Simulation summary

Calculations on monoclinic F2 Fe1 Nb1 Ni1 O4 (Pm, #6) with r2SCAN+U yield a bulk over shear modulus of 2.31, a longitudinal sound speed of 7.12 km/s, a transverse sound speed of 3.73 km/s, a mean sound speed of 4.18 km/s, a Debye temperature of 556 K and a minimum lattice thermal conductivity of 1.6 W/(m K).
With r2SCAN+SOC, we obtain for triclinic In2 S3 Si1 (P-1, #2) a undoped Seebeck coefficient (900 K) of -98 μV/K.
Calculations on cubic As7 Bi1 In8 (F-43m, #216) with r2SCAN+rVV10 yield a volume of 29 Å³/atom.
With r2SCAN shifted to the HSE06 gap, we obtain for La4O4S3 (Amm2) a refractive index at long wavelengths of 2.27, an electronic permittivity of 5.14, a refractive index at 589 nm of 2.37, a birefringence at long wavelengths of 0.340, a birefringence at 589 nm of 0.447 and a Abbe number of 16.